DFT results

SnGeF6 (space group C2/c) by r2SCAN → cell volume V 439.7 Å³, number of formula units Z 4
TaVN2 (space group Pmma, no. 51) by r2SCAN → unit cell volume 78.00 Å³, number of atoms in the cell 8
strontium hexafluoroplumbate(IV) (SrPbF6) (space group R-3m, no. 166) by r2SCAN → unit cell volume (hexagonal axes) 347.3 Å³, number of atoms in the cell 24
Ba2TiSnO6 (space group P4/mmm, no. 123) by rigid-ion Morse (force field) → cell volume (Z = 1) 134.2 Å³
Co2Cu2Al (space group I4/mmm) by EAM (force field) → unit cell volume (Z = 2) 124.2 Å³
GaNb5O12 (space group P-1, no. 2) by r2SCAN → conventional cell volume 206.5 Å³, number of atoms in the cell 18
AgGaSi5 (space group P4/mmm) by HISS+SOC → cell volume V 116.8 Å³, number of formula units Z 1
Sc2NiZn (space group P4/mmm, no. 123) by MACE-MPA-0 (machine-learned potential) → cell volume (4 atoms) 69.02 Å³
LaYIn2Sc4Te4 (space group I4mm, no. 107) by HSE06 → unit cell volume (24 atoms) 652.3 Å³, volume per atom 27.18 Å³
Sc5Bi4S (space group I4/mmm, no. 139) by PBEsol → volume of the conventional unit cell 489.0 Å³, number of atoms in the cell 20
WSSe (space group P-3m1) by optB88-vdW → unit cell volume 119.6 Å³, number of atoms in the cell 6, volume per atom 19.93 Å³
sodium hexafluoroindate (Na3InF6) (space group P21/c, no. 14) by PBEsol → unit cell volume 271.4 Å³, number of atoms in the cell 20
SrMg2 (space group Fd-3m, no. 227) by r2SCAN → cell volume (Z = 8) 755.0 Å³
NiInGa2 (space group Cmcm, no. 63) by r2SCAN → unit cell volume (Z = 4) 260.3 Å³
BaSrS2O6 (space group R-3, no. 148) by r2SCAN+D4 → unit cell volume (hexagonal axes) 503.1 Å³, number of atoms in the cell 30
K2As (space group R-3m) by HSE06 → volume of the conventional unit cell (hexagonal axes) 614.9 Å³, number of formula units Z 6
CaSc2Ni (space group P4/mmm) by r2SCAN → volume of the unit cell (4 atoms) 94.15 Å³
FeRu3CoNi2 (space group Amm2, no. 38) by r2SCAN (remark: doubtful) → unit cell volume (28 atoms) 340.9 Å³
Nb2RhIrSn2 (space group Pm, no. 6) by r2SCAN → unit cell volume (24 atoms) 473.0 Å³
BaTaO3 (space group Pm-3m, no. 221) by PBEsol → unit cell volume (5 atoms) 67.74 Å³
WSiB (space group Cmcm, no. 63) by r2SCAN → volume of the conventional unit cell (Z = 4) 131.5 Å³
beta-elemental tin (space group I41/amd, no. 141) by PBE → cell volume V (4 atoms) 113.2 Å³, volume per atom 28.30 Å³
zinc-blende beryllium selenide by GFN1-xTB (tight binding) → cell volume V (Z = 4) 136.1 Å³
bcc cobalt metal by CHGNet 0.3.0 (machine-learned potential) → conventional cell volume 22.03 Å³, number of atoms in the cell 2